formula & symmetry & theory & result \\
\hline
SrMgNiH4 & P213, #198 & DFT-r2SCAN & quadrupole coupling size (Mg) 12.8 MHz; highest NQR line (Mg) 3.83 MHz; field gradient Vzz (Ni) -4.13 ×10²¹ V/m²; field gradient's asymmetry (Ni) 0.00; quadrupole coupling size (Ni) 16.2 MHz; highest NQR line (Ni) 8.10 MHz \\
NaSr2SbBr8 & P2/m & r2SCAN+rVV10 & quadrupole coupling size (Sr) 12.0 MHz; highest NQR line (Sr) 1.92 MHz; field gradient Vzz (Sb) 6.04 ×10²¹ V/m²; field gradient's asymmetry (Sb) 0.02; quadrupole coupling size (Sb) 79.3 MHz; highest NQR line (Sb) 23.8 MHz \\
Hf2NbMn & P4/mmm, #123 & DFT-r2SCAN & quadrupole coupling size (Nb) 20.9 MHz; highest NQR line (Nb) 3.48 MHz; field gradient Vzz (Mn) -1.71 ×10²¹ V/m²; field gradient's asymmetry (Mn) 0.00; quadrupole coupling size (Mn) 13.6 MHz; highest NQR line (Mn) 4.09 MHz \\
La2Au3Ga4Ge & P-4m2, #115 & DFT-r2SCAN & quadrupole coupling size (Ge) 62.9 MHz; highest NQR line (Ge) 10.5 MHz \\
Mg2Co5GaSi2 & P4/mbm, #127 & DFT-r2SCAN & quadrupole coupling size (Ga) 6.59 MHz; highest NQR line (Ga) 3.29 MHz; field gradient Vzz (Si) 0.38 ×10²¹ V/m²; field gradient's asymmetry (Si) 0.95 \\
cascandite (CaScSi3O8(OH)) & - & DFT-r2SCAN & quadrupole coupling size (Sc) 9.49 MHz; highest NQR line (Sc) 1.85 MHz; field gradient Vzz (H) 2.59 ×10²¹ V/m²; field gradient's asymmetry (H) 0.15; quadrupole coupling size (H) 0.179 MHz; highest NQR line (H) 0.141 MHz \\
Ca2Au15Sb2 & R-3m, #166 & DFT-r2SCAN & quadrupole coupling size (Sb) 28.8 MHz; highest NQR line (Sb) 8.64 MHz \\
benitoite-type KMgP3O9 & - & DFT-r2SCAN & quadrupole coupling size (Mg) 0.934 MHz; highest NQR line (Mg) 0.280 MHz; field gradient Vzz (P) -7.73 ×10²¹ V/m²; field gradient's asymmetry (P) 0.90 \\
Sc5Sb3N & P63/mcm, #193 & DFT-r2SCAN & quadrupole coupling size (N) 0.405 MHz; highest NQR line (N) 0.304 MHz \\
BaLaGe2 & Cmcm, #63 & DFT-r2SCAN & quadrupole coupling size (La) 46.2 MHz; highest NQR line (La) 9.82 MHz; field gradient Vzz (Ge) -9.80 ×10²¹ V/m²; field gradient's asymmetry (Ge) 0.83; quadrupole coupling size (Ge) 46.4 MHz; highest NQR line (Ge) 7.29 MHz \\
C9H14ClNO4 & P-1 & r2SCAN+rVV10 & quadrupole coupling size (Cl) 0.569 MHz; highest NQR line (Cl) 0.307 MHz \\
MoNiPd & Imm2, #44 & DFT-r2SCAN & quadrupole coupling size (Ni) 10.4 MHz; highest NQR line (Ni) 5.72 MHz; field gradient Vzz (Pd) -4.56 ×10²¹ V/m²; field gradient's asymmetry (Pd) 0.52; quadrupole coupling size (Pd) 72.7 MHz; highest NQR line (Pd) 20.8 MHz \\
BaCu2MnBr8 & C2/m, #12 & r2SCAN+U+rVV10 & quadrupole coupling size (Cu) 51.7 MHz; highest NQR line (Cu) 29.0 MHz; field gradient Vzz (Mn) -1.26 ×10²¹ V/m²; field gradient's asymmetry (Mn) 0.11; quadrupole coupling size (Mn) 10.0 MHz; highest NQR line (Mn) 3.00 MHz \\
SrMgAu2Sn & I-4m2, #119 & DFT-r2SCAN & quadrupole coupling size (Mg) 2.10 MHz; highest NQR line (Mg) 0.629 MHz \\
MnSbO4 & Cmmm, #65 & r2SCAN+U & quadrupole coupling size (Sb) 96.8 MHz; highest NQR line (Sb) 28.7 MHz \\
PuTiO3Cl & C2/m & r2SCAN+U & quadrupole coupling size (Cl) 4.14 MHz; highest NQR line (Cl) 2.09 MHz \\
RbCu3Se2 & P-3m1, #164 & r2SCAN+rVV10 & quadrupole coupling size (Cu) 37.8 MHz; highest NQR line (Cu) 18.9 MHz; field gradient Vzz (Se) 8.58 ×10²¹ V/m²; field gradient's asymmetry (Se) 0.00 \\
orthorhombic LiCuVO4 & - & r2SCAN+U & quadrupole coupling size (Cu) 95.1 MHz; highest NQR line (Cu) 47.5 MHz; field gradient Vzz (V) -1.35 ×10²¹ V/m²; field gradient's asymmetry (V) 0.39; quadrupole coupling size (V) 1.69 MHz; highest NQR line (V) 0.357 MHz \\
Sc3Pd4Al & I4/mmm, #139 & DFT-r2SCAN & quadrupole coupling size (Al) 0.628 MHz; highest NQR line (Al) 0.188 MHz \\
Ca2NiRuO6 & C2/m & r2SCAN+U & quadrupole coupling size (Ni) 1.46 MHz; highest NQR line (Ni) 0.792 MHz; field gradient Vzz (Ru) 3.52 ×10²¹ V/m²; field gradient's asymmetry (Ru) 0.13; quadrupole coupling size (Ru) 39.1 MHz; highest NQR line (Ru) 11.7 MHz \\
La2MnSnO6 & R-3, #148 & r2SCAN+U & quadrupole coupling size (Mn) 16.0 MHz; highest NQR line (Mn) 4.79 MHz; field gradient Vzz (Sn) 1.25 ×10²¹ V/m²; field gradient's asymmetry (Sn) 0.01; field gradient Vzz (O) 4.59 ×10²¹ V/m²; field gradient's asymmetry (O) 0.49 \\
BaRuPoO6 & P312, #149 & DFT-r2SCAN & quadrupole coupling size (Ru) 4.61 MHz; highest NQR line (Ru) 1.38 MHz; field gradient Vzz (Po) 13.8 ×10²¹ V/m²; field gradient's asymmetry (Po) 0.00; field gradient Vzz (O) -7.78 ×10²¹ V/m²; field gradient's asymmetry (O) 0.85 \\
ScRuAuZn & Pmmm, #47 & DFT-r2SCAN & quadrupole coupling size (Ru) 93.8 MHz; highest NQR line (Ru) 28.1 MHz; field gradient Vzz (Zn) -2.99 ×10²¹ V/m²; field gradient's asymmetry (Zn) 0.88; quadrupole coupling size (Zn) 8.83 MHz; highest NQR line (Zn) 2.38 MHz \\
LaScPd2Si2 & P-3m1, #164 & DFT-r2SCAN & quadrupole coupling size (Sc) 11.1 MHz; highest NQR line (Sc) 2.37 MHz; field gradient Vzz (Pd) 9.55 ×10²¹ V/m²; field gradient's asymmetry (Pd) 0.00; quadrupole coupling size (Pd) 152 MHz; highest NQR line (Pd) 45.7 MHz \\
NaNbN2 & R-3m & DFT-r2SCAN & quadrupole coupling size (Nb) 11.9 MHz; highest NQR line (Nb) 1.98 MHz; field gradient Vzz (N) 0.59 ×10²¹ V/m²; field gradient's asymmetry (N) 0.00; quadrupole coupling size (N) 0.290 MHz; highest NQR line (N) 0.217 MHz \\
NiPdGa & Pnma, #62 & DFT-r2SCAN & quadrupole coupling size (Pd) 65.8 MHz; highest NQR line (Pd) 18.5 MHz; field gradient Vzz (Ga) 4.41 ×10²¹ V/m²; field gradient's asymmetry (Ga) 0.03; quadrupole coupling size (Ga) 18.2 MHz; highest NQR line (Ga) 9.12 MHz \\
RbAlMo2O8 & P-3m1 & DFT-r2SCAN & quadrupole coupling size (Al) 0.247 MHz; highest NQR line (Al) 0.074 MHz; field gradient Vzz (Mo) 2.81 ×10²¹ V/m²; field gradient's asymmetry (Mo) 0.00; quadrupole coupling size (Mo) 1.50 MHz; highest NQR line (Mo) 0.449 MHz \\
CaAg3In2 & Cmcm, #63 & DFT-r2SCAN & quadrupole coupling size (In) 133 MHz; highest NQR line (In) 20.5 MHz \\
Y3Mg3Zn2Ga & P-62m, #189 & DFT-r2SCAN & quadrupole coupling size (Ga) 11.4 MHz; highest NQR line (Ga) 5.72 MHz \\
SrZn2 & P6/mmm, #191 & DFT-r2SCAN & quadrupole coupling size (Zn) 20.1 MHz; highest NQR line (Zn) 6.04 MHz \\
SrTa2Nb2O6 & P4/mmm & DFT-r2SCAN & quadrupole coupling size (Ta) 2097 MHz; highest NQR line (Ta) 449 MHz; field gradient Vzz (Nb) -19.1 ×10²¹ V/m²; field gradient's asymmetry (Nb) 0.10; quadrupole coupling size (Nb) 148 MHz; highest NQR line (Nb) 24.6 MHz \\
Cu2C5NH4SBr & Pc & DFT-r2SCAN & quadrupole coupling size (S) 28.6 MHz; highest NQR line (S) 14.6 MHz; field gradient Vzz (Br) 14.7 ×10²¹ V/m²; field gradient's asymmetry (Br) 0.71; quadrupole coupling size (Br) 110 MHz; highest NQR line (Br) 59.5 MHz \\